First-principles data

crystal & functional & remark & result \\
\hline
P42/mnm TiO2(100) on R-3m Ba2PCl(10-14) & r²SCAN+rVV10 & - & work per unit area to separate the interface into two free surfaces 1.01 J/m2; shortest distance across the interface 2.43 angstrom; interfacial dipole shift 2.67 eV \\
cubic GaSb(110) with a cubic InP(110) overlayer & r²SCAN+rVV10 & - & work per unit area to separate the interface into two free surfaces 1.52 J/m2; shortest distance across the interface 2.37 angstrom; interfacial dipole shift 0.0833 eV \\
orthorhombic Cs2Se3(010) with an orthorhombic FeP2(101) overlayer & r²SCAN+rVV10 & - & work per unit area to separate the interface into two free surfaces 0.75 J/m2; shortest distance across the interface 2.48 angstrom; interfacial dipole shift 2.98 eV \\
GaSe(0001) [P63/mmc] with a hexagonal WS2(0001) overlayer & r²SCAN+rVV10 & - & work per unit area to separate the interface into two free surfaces 0.251 J/m2; shortest distance across the interface 3.52 angstrom; interfacial dipole shift 0.0482 eV \\
bcc W(111) with a cubic LaZn(111) overlayer, coincidence cell 3 & r²SCAN+rVV10 & - & work per unit area to separate the interface into two free surfaces 3.48 J/m2; shortest distance across the interface 2.57 angstrom; contact potential -0.961 eV \\
orthorhombic Ca3AsN(100) with a monoclinic ZnV2O6(001) overlayer & r²SCAN+rVV10 & - & work per unit area to separate the interface into two free surfaces 1.30 J/m2; shortest distance across the interface 2.27 angstrom \\
β′-TaRu(101) with a cubic YZn(110) overlayer & r²SCAN+rVV10 & - & work per unit area to separate the interface into two free surfaces 3.29 J/m2; shortest distance across the interface 2.72 angstrom; contact potential -1.00 eV \\
perovskite LaRhO3(100) with a perovskite CaSnO3(100) overlayer & r²SCAN+rVV10 & - & work per unit area to separate the interface into two free surfaces 3.47 J/m2; shortest distance across the interface 2.06 angstrom; interfacial dipole shift 0.0307 eV \\
hexagonal PbI2(0001) [4H polytype] with a rhombohedral Bi2Te3(0001) overlayer & r²SCAN+rVV10 & - & work per unit area to separate the interface into two free surfaces 0.22 J/m2; shortest distance across the interface 4.16 angstrom; interfacial dipole shift 0.08 eV \\
Pm-3n V3Sn(111) on Fm-3m Li2Te(111) & r²SCAN+rVV10 & this method failed a lab check: work of separation & work per unit area to separate the interface into two free surfaces 1.11 J/m2 \\
cubic Pd16S7(110) with an A15 Nb3Au(110) overlayer & r²SCAN+rVV10 & - & work per unit area to separate the interface into two free surfaces 4.58 J/m2; shortest distance across the interface 2.44 angstrom \\
cubic PrB6(111) with a rhombohedral As(0001) overlayer & r²SCAN+rVV10 & - & work per unit area to separate the interface into two free surfaces 0.59 J/m2; shortest distance across the interface 2.21 angstrom; contact potential 0.52 eV \\